DFT results

body-centered cubic molybdenum
functional: r²SCAN+rVV10
volume of the conventional unit cell (2 atoms): 31.21 Å³

Hf4N3O in Cmmm, No. 65
functional: HSE03+SOC
volume of the conventional unit cell: 186.0 Å³
number of formula units Z: 2

Ni3In2Se2 in R-3m
functional: DFT-r2SCAN
volume of the conventional unit cell (hexagonal axes): 360.1 Å³
number of atoms in the cell: 21

Y2ZrCo2 in Immm, No. 71
functional: DFT-r2SCAN
volume of the conventional unit cell (10 atoms): 207.0 Å³
volume per atom: 20.70 Å³

Zn2GeTe4 in I-4, No. 82
functional: DFT-r2SCAN
volume of the conventional unit cell: 424.3 Å³
number of atoms in the cell: 14
volume per atom: 30.31 Å³

InAlGaP2As in C2, No. 5
functional: r²SCANh
volume of the conventional unit cell (24 atoms): 545.8 Å³
volume per atom: 22.74 Å³

WMoN2 in P3m1, No. 156
functional: DFT-r2SCAN
volume of the conventional unit cell: 46.78 Å³
number of formula units Z: 1
volume per atom: 11.70 Å³

SrPdMnSi2 in F222, No. 22
functional: PET-OMat-S (machine-learned potential)
volume of the conventional unit cell (Z = 4): 354.7 Å³

BaIrP in P213
functional: DFT-r2SCAN
volume of the conventional unit cell: 274.8 Å³
number of atoms in the cell: 12

CaBiBr2 in P-3m1, No. 164
functional: r²SCAN+rVV10
volume of the conventional unit cell: 544.0 Å³
number of formula units Z: 4

Lu3PdZn2In3 in P-62m, No. 189
functional: DFT-r2SCAN
volume of the conventional unit cell (Z = 1): 188.8 Å³

Sc6CuZn3 in P21/m, No. 11
functional: DFT-r2SCAN
volume of the conventional unit cell (20 atoms): 387.4 Å³

LiAg2Sb in Fm-3m, No. 225
functional: SevenNet-l3i5 (machine-learned potential)
volume of the conventional unit cell (Z = 4): 312.2 Å³

Sr2Cd3P in P-3m1
functional: DFT-r2SCAN
volume of the conventional unit cell: 182.2 Å³
number of atoms in the cell: 6

Ta4CuNiAl4 in Amm2, No. 38
functional: DFT-PBEsol
volume of the conventional unit cell (Z = 2): 301.2 Å³
volume per atom: 15.06 Å³

SiTeS in I212121, No. 24
functional: PET-MAD-S 1.6 (machine-learned potential)
volume of the conventional unit cell (Z = 4): 339.6 Å³
volume per atom: 28.30 Å³

Li2NbBiSe6 in R-3, No. 148
functional: CHGNet 0.3.0 (machine-learned potential)
volume of the conventional unit cell (hexagonal axes, 30 atoms): 802.3 Å³

Cs2Hg2Br2I3Cl in Pm, No. 6
functional: DFT-HSE06
remark: doubtful: it relaxed to a cell whose proportions differ from the given one's by over 8%
volume of the conventional unit cell: 488.2 Å³
number of formula units Z: 1

CsLi2I3 in P-4m2
functional: DFT-HSE06
volume of the conventional unit cell: 229.8 Å³
number of formula units Z: 1

CdNiV2O6 in P1, No. 1
functional: PBE+U
volume of the conventional unit cell: 111.6 Å³
number of atoms in the cell: 10

TaNbW2Mo8 in P-1, No. 2
functional: DFT-r2SCAN
volume of the conventional unit cell (12 atoms): 192.3 Å³

indium monoselenide (InSe) in I4/mcm, No. 140
functional: r²SCAN+rVV10
volume of the conventional unit cell: 437.4 Å³
number of atoms in the cell: 16

Sn2PbSi in I-42d
functional: DFT-r2SCAN
volume of the conventional unit cell (16 atoms): 516.2 Å³

PdCo2Pt5Ni2 in P2/m, No. 10
functional: EAM (force field)
volume of the conventional unit cell: 132.3 Å³
number of atoms in the cell: 10
volume per atom: 13.23 Å³